Cs4CrGeBr12 in R-3m
functional: MACE-MPA-0 (machine-learned potential)
conventional cell volume (hexagonal axes, Z = 3): 2043 Å³

MgGeO₃ in C2/m
functional: SevenNet-l3i5+D3(BJ) (machine-learned potential)
cell volume (20 atoms): 205.1 Å³
volume per atom: 10.26 Å³

Cu₉Au₂Pd in P3̄m1
functional: DFT-r2SCAN
unit cell volume (12 atoms): 153.5 Å³

NiAs-type NiTe in P63/mmc
functional: DFT-r2SCAN
cell volume: 73.96 Å³
number of formula units Z: 2

Ag₂GdSi₂ in I4/mmm
functional: DFT-r2SCAN
unit cell volume (Z = 2): 185.7 Å³
volume per atom: 18.57 Å³

PaBi₃Tl₃Te₈ in R3̄m
functional: r2SCAN+rVV10
cell volume V (hexagonal axes, 45 atoms): 1648 Å³

FeAuSb4 in P2/m
functional: DFT-PBEsol
cell volume V (6 atoms): 134.6 Å³

ThC₂ in P3₁21
functional: DFT-PBEsol
cell volume: 135.1 Å³
number of atoms in the cell: 9

MgP₂O₆ in C2/m
functional: r2SCAN+D3(BJ)
unit cell volume: 197.1 Å³
number of formula units Z: 2

Zn₄CdO₅ in R3m
functional: r2SCAN+rVV10
unit cell volume (hexagonal axes): 373.9 Å³
number of formula units Z: 3

InGa4N4Sb in Cm
functional: DFT-r2SCAN
unit-cell volume: 294.5 Å³
number of atoms in the cell: 20
volume per atom: 14.72 Å³

GeSiO₄ in Cmmm
functional: DFT-PBEsol
unit cell volume: 104.4 Å³
number of atoms in the cell: 12

ZnSb2 in Immm
functional: PET-MAD-S 1.6 (machine-learned potential)
unit-cell volume: 294.1 Å³
number of atoms in the cell: 12

CaMgSnO4 in I4mm
functional: DFT-PBEsol
volume of the conventional unit cell (14 atoms): 183.0 Å³

alpha-FeSO₄
functional: r2SCAN+U+rVV10
unit cell volume: 273.6 Å³
number of atoms in the cell: 24
volume per atom: 11.40 Å³

ZnSnTe₂ in P6₃mc
functional: rev-vdW-DF2
unit cell volume: 268.5 Å³
number of formula units Z: 2

MgBaSbF in P4/nmm
functional: PET-MAD-S 1.6+D3(BJ) (machine-learned potential)
unit cell volume (Z = 2): 203.3 Å³

RuCaBa₂Se₆ in I4/m
functional: SevenNet-0 (machine-learned potential)
unit cell volume: 565.5 Å³
number of formula units Z: 2

Te₄AsP₃Se₂ in Cm
functional: r2SCAN+D4+SOC
volume of the unit cell (20 atoms): 519.9 Å³

CsClF₄ in I4/mcm
functional: DFT-HSE06
unit cell volume: 535.2 Å³
number of atoms in the cell: 24

Au₂RbCsSe₂ in Amm2
functional: optB88-vdW
unit cell volume: 403.4 Å³
number of formula units Z: 2
volume per atom: 33.61 Å³

InAlGa₆P₈ in Pm
functional: GFN1-xTB (tight binding)
unit cell volume: 362.2 Å³
number of formula units Z: 1

WSSe in R3m
functional: PBE+D3(BJ)
unit cell volume (hexagonal axes): 166.6 Å³
number of atoms in the cell: 9

BaTlBr₃ in Pnma
functional: r2SCAN+rVV10
unit cell volume: 707.4 Å³
number of atoms in the cell: 20

SnZnBa₂ in Fm3̄m
functional: DFT (LDA)
unit cell volume: 528.4 Å³
number of atoms in the cell: 16

AlGa₃N₄ in R3m
functional: DFT-PBEsol
conventional cell volume (hexagonal axes): 267.7 Å³
number of atoms in the cell: 24
volume per atom: 11.15 Å³

Sb₂Se₃ in C2/m
functional: PET-MAD-S 1.6+D3(BJ) (machine-learned potential)
cell volume V (Z = 2): 270.6 Å³

Hg₄ZnBeS₂Se₄ in Cm
functional: DFT-HSE06
unit cell volume: 590.1 Å³
number of atoms in the cell: 24

AlNaSiTe₄ in I4̄
functional: DFT-PBEsol
volume of the unit cell (14 atoms): 474.1 Å³

Ga₄CaO₇ in C2/c
functional: DFT-HSE06
unit-cell volume: 653.3 Å³
number of formula units Z: 4

NH4Al(CO3)(OH)2 in Pnma
functional: r2SCAN+rVV10
unit cell volume (56 atoms): 438.5 Å³

Ga2AlP3 in I-4m2
functional: GFN1-xTB (tight binding)
unit-cell volume: 265.3 Å³
number of atoms in the cell: 12